{"formula": "Br4 Pd1 Pt1", "sg": "R-3", "xc": "r2SCAN+rVV10", "magnetic moment [μB per formula unit]": 0.00}
{"formula": "Bi3 Ca5 Cu1", "sg": "P6_3/mcm", "xc": "r2SCAN+rVV10", "magnetic moment [μB per formula unit]": 0.00}
{"formula": "As1 Fe1 O2 S1", "sg": "Pmm2", "xc": "rev-vdW-DF2", "remark": "another spin order may be lower", "magnetic moment [μB per formula unit]": 2.83}
{"formula": "B20 CoSi", "sg": "P2_13", "xc": "BEEF-vdW", "magnetic moment [μB per formula unit]": 0.00}
{"formula": "O8 Sn1 V3", "sg": "P1", "xc": "r2SCAN+U", "magnetic moment [μB per formula unit]": 3.0}
{"formula": "Li3 O3 Sc1", "sg": "R-3", "xc": "r2SCAN", "magnetic moment [μB per formula unit]": 0.00}
{"formula": "UPTe", "sg": "I4/mmm", "xc": "PBEsol+SOC", "remark": "doubtful; other calculations of this phase find no net moment", "magnetic moment [μB per formula unit]": 1.01}
{"formula": "Ag2Al2SeS3", "sg": "C2", "xc": "r2SCAN+rVV10", "magnetic moment [μB per formula unit]": 0.00}
{"formula": "Al3Te2S", "sg": "Cm", "xc": "HSEsol", "magnetic moment [μB per formula unit]": 0.00}
{"formula": "InAl31Ge16S16", "sg": "P2", "xc": "r2SCANh", "magnetic moment [μB per formula unit]": 0.00}
{"formula": "Na3PuO4", "sg": "Fmmm", "xc": "r2SCAN", "remark": "another spin order may be lower", "magnetic moment [μB per formula unit]": 3.00}
{"formula": "Cr1 Ge1 K1 Te3", "sg": "P-31m", "xc": "PBE", "magnetic moment [μB per formula unit]": 3.01}
{"formula": "spinel FeCr2O4", "xc": "AM05", "magnetic moment [μB per formula unit]": 1.99}
{"formula": "Y3Cr3Co5Sn4", "sg": "P63mc", "xc": "PBE", "remark": "another spin order may be lower", "magnetic moment [μB per formula unit]": 9.73}
{"formula": "Sr4NiAu", "sg": "P21/c", "xc": "r2SCAN", "magnetic moment [μB per formula unit]": 0.00}
{"formula": "Cl2 Cs1 N3 Sr1", "sg": "Pm", "xc": "r2SCAN+rVV10", "magnetic moment [μB per formula unit]": 0.00}
{"formula": "Dy1 Ni1 Sb1", "sg": "P4_2/mmc", "xc": "r2SCAN", "remark": "another spin order may be lower", "magnetic moment [μB per formula unit]": 4.88}
{"formula": "F2 H1 N1 Sr2", "sg": "P3m1", "xc": "r2SCAN+rVV10", "magnetic moment [μB per formula unit]": 0.00}
{"formula": "O3 Sb1 Tl1", "sg": "R-3", "xc": "rev-vdW-DF2", "magnetic moment [μB per formula unit]": 0.00}
{"formula": "Cs1 Li1 Mn1 S2", "sg": "I-4m2", "xc": "HSE06", "magnetic moment [μB per formula unit]": 0.00}
{"formula": "Co8 Sn4 Y3", "sg": "P6_3mc", "xc": "r2SCAN", "remark": "the magnetic order is undecided", "magnetic moment [μB per formula unit]": 0.00}
{"formula": "Al1 O4 Ru2", "sg": "Fd-3m", "xc": "PBE", "remark": "another spin order may be lower", "magnetic moment [μB per formula unit]": 1.0}
{"formula": "Au1 Fe6 Pt1", "sg": "P4/mmm", "xc": "r2SCAN", "remark": "another spin order may be lower", "magnetic moment [μB per formula unit]": 17.55}
{"formula": "Fe1 O8 Rb1 Te2", "sg": "C2/m", "xc": "r2SCAN+U", "magnetic moment [μB per formula unit]": 0.00}